First-principles data

## Au5Sn4 (I4/m, No. 87), (001) face, t_film = 8.1 Å
DFT (r2SCAN) results
work function: 4.47 eV

## YP5 (P21/m, No. 11)
HSE06 with spin–orbit coupling results
undoped conductivity over relaxation time (600 K): 0.0043 ×10¹⁸ per Ω m s
undoped conductivity over relaxation time (900 K): 0.078 ×10¹⁸ per Ω m s

## La6FeBr10 (P41)
r2SCAN+rVV10 results
electron density of states mass: 5.2 m_e
effective density of conduction states at 300 K: 3e+20 per cm³
distance to the next conduction band: 0.00 eV
hole mass: 13 m_e
hole density of states mass: 9.9 m_e
effective density of valence states at 300 K: 7.8e+20 per cm³

## Sn2O(SO4) (P-421c), Sb on Sn's site, site 8e at 0.01 0.16 0.13, in the growth that favours it most
r2SCAN with HSE06 band edges results
remark: further charges may be stable
formation energy with Fermi level at valence band top (charge +1): -2.06 eV
formation energy with Fermi level at valence band top (charge -1): 4.08 eV

## Sn2CuIn (P4/mmm, No. 123)
DFT (PBEsol) results
remark: without LO-TO splitting
highest zone-center phonon frequency: 136 cm⁻¹

## MoSTe/PtSeTe heterobilayer
HSE06 with r2SCAN's spin-orbit shift results
calculated lower sheet's gap: 1.13 eV
calculated upper sheet's gap: 1.49 eV

## Cu12CdZn5Ge5PoSe24 (C2, No. 5), temperature: 300
Boltzmann equation in PET-MAD, on a structure that the potential relaxed and DFT didn't results
mean lattice thermal conductivity at 300 K by the Boltzmann equation in a learned potential: 1.74 W/(m K)
lattice thermal conductivity in its best direction at 300 K by the Boltzmann equation in a learned potential: 1.87 W/(m K)
lattice thermal conductivity in its worst direction at 300 K by the Boltzmann equation in a learned potential: 1.59 W/(m K)
ratio of the best direction's lattice thermal conductivity to the worst's at 300 K by the Boltzmann equation in a learned potential: 1.18
mean lattice thermal conductivity with one isotope of each element at 300 K by the Boltzmann equation in a learned potential: 1.75 W/(m K)
mean width of the phonons, as a share of their frequency, at 300 K by the Boltzmann equation in a learned potential: 3.02 %

## Ag3ZrF7 (Cm, No. 8), hole transport
HSE06 with spin–orbit coupling results
remark: The holes are so heavy that they may hop rather than move in bands, which the calculation assumes
highest power factor over relaxation time (300 K): 8.2 ×10¹⁰ W/(m K² s)
highest power factor over relaxation time (600 K): 7.1 ×10¹⁰ W/(m K² s)
highest power factor over relaxation time (900 K): 6.1 ×10¹⁰ W/(m K² s)

## ScGe (I41/amd, No. 141)
DFT (r2SCAN) results
bulk modulus: 96 GPa

## Fr2GeS4 (C2/m, No. 12)
r2SCAN+rVV10 results
calculated band gap: 2.71 eV

## Sr6Sn2NF (Fm-3m)
DFT (r2SCAN) results
calculated band gap: 0.22 eV

## Y5ZrRh6 (Immm, No. 71)
DFT (r2SCAN) results
remark: metallic, and in good metals electrons carry most of the heat
bulk over shear modulus: 3.75
longitudinal sound speed: 4.53 km/s
transverse sound speed: 2.01 km/s
mean sound speed: 2.27 km/s
Debye temperature: 251 K
minimum lattice thermal conductivity: 0.66 W/(m K)